Computed values

When KCo2F5 in Imma is calculated with PBE+U, the total magnetic moment is 0.00 μB per formula unit.
We ran r2SCAN on Sc2InGa in Pmma and found that its magnetic moment is 0.00 μB/formula unit.
When LiRhCdSn in P63mc is calculated with r2SCAN+rVV10, the net moment per formula unit is 0.00 μB.
When chernovite-(Y) (AsO4Y) is calculated with r2SCAN, the total magnetic moment is 0.00 μB per formula unit.
We ran LDA on AlFeZn in Fmm2 and found that its net moment per formula unit is 0.40 μB.
When wurtzite HgTe in P63mc is calculated with r2SCAN+rVV10, the net magnetic moment is 0.00 μB/formula unit.
When Co2GeSi2V in P4/mmm is calculated with PBEsol+SOC, the total spin moment is 0.42 μB/formula unit.
When BiNiPd6 in P4/mmm is calculated with HSE06 (remark: doubtful: the run may have ended in a false, metastable or unconverged electronic or spin state; another spin order may be lower), the magnetic moment is 2.15 μB/formula unit.
We ran r2SCAN on S3Sb4Sc8 in R-3m and found that its magnetic moment per formula unit is 0.00 μB.
When MgTi2Au3 in P4/mmm is calculated with PBEsol (remark: doubtful; another spin order may be lower), the total magnetic moment is 1.23 μB/formula unit.
We ran HSEsol on Ag2FePd3 in P4/mmm (remark: another spin order may be lower) and found that its magnetic moment per formula unit is 4.12 μB.
When YPd2Al in Fm-3m is calculated with r2SCAN, the total spin moment is 0.00 μB per formula unit.
When CoGa4Li11 in P-43m is calculated with r2SCAN (remark: the magnetic order is undecided), the magnetic moment is 1.79 μB per formula unit.
We ran vdW-DF-cx on AgBiCuO4 in P-1 and found that its total spin moment per formula unit is 0.00 μB.
We ran HSE06+D3 on Cs2Te in Pnma and found that its total magnetic moment per formula unit is 0.00 μB.
When GeO6PbRuTa in F-43m is calculated with PBE (remark: another spin order may be lower), the net magnetic moment is 0.99 μB per formula unit.
When Ba3CdIn2 in P-3m1 is calculated with PBE, the total spin moment is 0.00 μB/formula unit.
When Ag3CoCl8 in R-3 is calculated with r2SCAN+U, the net magnetic moment is 6.0 μB per formula unit.
When In2MnMgF6 in Fm-3m is calculated with rev-vdW-DF2 (remark: another spin order may be lower), the net magnetic moment is 5.0 μB per formula unit.
We ran PBE on CFeMn2Ta3 in Fd-3m (remark: another spin order may be lower) and found that its total magnetic moment is 3.82 μB per formula unit.
When Ga3O2Y6 in I4/mmm is calculated with r2SCAN+rVV10, the net moment is 0.00 μB/formula unit.
We ran r2SCAN on F15Ho4Li3 in Pmma (remark: 4f moments left out) and found that its net moment per formula unit is 0.00 μB.
When Mo3N4Ru3 in P4mm is calculated with PBEsol, the magnetic moment is 0.48 μB per formula unit.
We ran r2SCAN on Cr4RhIr7 in P-1 and found that its net moment per formula unit is 0.86 μB.